Computed values

r2SCAN+rVV10 run on Ca3La3YS8 (space group R-3m) finished: modulus of rigidity (G) = 37.7 GPa, tensile modulus = 94.4 GPa, lateral contraction ratio ν = 0.25, mass per unit volume = 3.86 g/cm^3, bulk modulus (K) = 63.0 GPa, universal elastic anisotropy index = 0.77
DFT (r2SCAN) run on Cs₂SrPuO₆ (space group Fm-3m) finished: modulus of rigidity (G) = 34.1 GPa, tensile modulus = 87.5 GPa, lateral contraction ratio ν = 0.28, mass per unit volume = 6.29 g/cm^3, bulk modulus (K) = 66.6 GPa, universal elastic anisotropy index = 0.09
DFT (r2SCAN) run on Nb₂S (space group C2/m) finished: modulus of rigidity (G) = 61 GPa, tensile modulus = 161 GPa
DFT (r2SCAN) run on Zr₁₀In₃Bi₃ (space group P-62m) finished: modulus of rigidity (G) = 46 GPa, tensile modulus = 119 GPa
DFT (r2SCAN) run on Pt₂AuB (space group R-3m) finished: modulus of rigidity (G) = 54.5 GPa, tensile modulus = 150 GPa, lateral contraction ratio ν = 0.37, mass per unit volume = 17.1 g/cm^3, bulk modulus (K) = 191 GPa, universal elastic anisotropy index = 2.2
DFT (r2SCAN) run on Ti3ZnN (space group Cmcm) finished: modulus of rigidity (G) = 106 GPa, tensile modulus = 262 GPa
r2SCAN+rVV10 run on Ag₂Pb₂Te₂S (space group R-3m) finished: modulus of rigidity (G) = 21 GPa, tensile modulus = 56 GPa
DFT (r2SCAN) run on C15 HfCo₂ finished: modulus of rigidity (G) = 89.8 GPa, tensile modulus = 232 GPa, lateral contraction ratio ν = 0.29, mass per unit volume = 12 g/cm^3, bulk modulus (K) = 184 GPa, universal elastic anisotropy index = 0.16; vs experiment: bulk modulus 167 GPa
DFT (r2SCAN) run on UNi₄P₂ (space group P4₂/mnm) finished: modulus of rigidity (G) = 72.7 GPa, tensile modulus = 193 GPa, lateral contraction ratio ν = 0.33, mass per unit volume = 9.87 g/cm^3, bulk modulus (K) = 187 GPa, universal elastic anisotropy index = 0.48
r2SCAN+rVV10 run on Ba₂AuP₃ (space group P2₁/c) finished: modulus of rigidity (G) = 30.6 GPa, tensile modulus = 77.9 GPa, lateral contraction ratio ν = 0.27, mass per unit volume = 6.11 g/cm^3, bulk modulus (K) = 55.2 GPa, universal elastic anisotropy index = 0.26
r2SCAN+rVV10 run on BaLa4Se5 (space group C2/m) finished: modulus of rigidity (G) = 34.2 GPa, tensile modulus = 87.7 GPa, lateral contraction ratio ν = 0.28, mass per unit volume = 6.16 g/cm^3, bulk modulus (K) = 67.1 GPa, universal elastic anisotropy index = 2.6
r2SCAN+rVV10 run on Hf10Ta2Be4HgSi8Te4 (space group P2/m) finished: modulus of rigidity (G) = 42 GPa, tensile modulus = 98 GPa
DFT (r2SCAN) run on Mg₁₆ZrAl₁₂ (space group R3m) finished: modulus of rigidity (G) = 29.8 GPa, tensile modulus = 76.3 GPa, lateral contraction ratio ν = 0.28, mass per unit volume = 2.36 g/cm^3, bulk modulus (K) = 58.2 GPa, universal elastic anisotropy index = 0.34
DFT (r2SCAN) run on Ca₃PtAl₃Ge₂ (space group P-62m) finished: modulus of rigidity (G) = 56.1 GPa, tensile modulus = 135 GPa, lateral contraction ratio ν = 0.20, mass per unit volume = 4.94 g/cm^3, bulk modulus (K) = 75.5 GPa, universal elastic anisotropy index = 0.27
DFT (r2SCAN) run on Ni₂Pt₂Cu (space group Immm) finished: modulus of rigidity (G) = 78.5 GPa, tensile modulus = 211 GPa, lateral contraction ratio ν = 0.34, mass per unit volume = 14.8 g/cm^3, bulk modulus (K) = 219 GPa, universal elastic anisotropy index = 1.0
DFT (r2SCAN) run on Na₁₀YbSn₁₂ (space group I-43m) finished: modulus of rigidity (G) = 12.3 GPa, tensile modulus = 31.5 GPa, lateral contraction ratio ν = 0.28, mass per unit volume = 4.33 g/cm^3, bulk modulus (K) = 23.8 GPa, universal elastic anisotropy index = 0.61
DFT (r2SCAN) run on CaRh₃Ga₂ (space group P6/mmm) finished: modulus of rigidity (G) = 66 GPa, tensile modulus = 172 GPa
r2SCAN+U run on Sr₄ZnFe₃O₁₂ (space group Im-3m) finished: modulus of rigidity (G) = 85.4 GPa, tensile modulus = 214 GPa, lateral contraction ratio ν = 0.25, mass per unit volume = 5.61 g/cm^3, bulk modulus (K) = 145 GPa, universal elastic anisotropy index = 0.07
DFT (r2SCAN) run on MgTi₂Co₃ (space group P4/mmm) finished: modulus of rigidity (G) = 82.3 GPa, tensile modulus = 198 GPa, lateral contraction ratio ν = 0.20, mass per unit volume = 6.10 g/cm^3, bulk modulus (K) = 110 GPa, universal elastic anisotropy index = 0.08
r2SCAN+rVV10 run on Ba₃As₂S₈ (space group R-3m) finished: modulus of rigidity (G) = 20.3 GPa, tensile modulus = 52.6 GPa, lateral contraction ratio ν = 0.30, mass per unit volume = 3.97 g/cm^3, bulk modulus (K) = 43.2 GPa, universal elastic anisotropy index = 0.55
DFT (r2SCAN) run on Ir₃Ga₄ (space group R-3m) finished: modulus of rigidity (G) = 61.8 GPa, tensile modulus = 168 GPa, lateral contraction ratio ν = 0.36, mass per unit volume = 13.5 g/cm^3, bulk modulus (K) = 201 GPa, universal elastic anisotropy index = 0.43
DFT (r2SCAN) run on FeRu5Ga4 (space group P4/mmm) finished: modulus of rigidity (G) = 107 GPa, tensile modulus = 277 GPa, lateral contraction ratio ν = 0.30, mass per unit volume = 10.4 g/cm^3, bulk modulus (K) = 229 GPa, universal elastic anisotropy index = 0.36
DFT (r2SCAN) run on La₃AgZn (space group Cmcm) finished: modulus of rigidity (G) = 20.3 GPa, tensile modulus = 51.4 GPa, lateral contraction ratio ν = 0.27, mass per unit volume = 6.65 g/cm^3, bulk modulus (K) = 36.6 GPa, universal elastic anisotropy index = 0.61
DFT (r2SCAN) run on La₄NiPt₃ (space group Pmm2) finished: modulus of rigidity (G) = 20.4 GPa, tensile modulus = 56.6 GPa, lateral contraction ratio ν = 0.38, mass per unit volume = 10.1 g/cm^3, bulk modulus (K) = 80.7 GPa, universal elastic anisotropy index = 0.62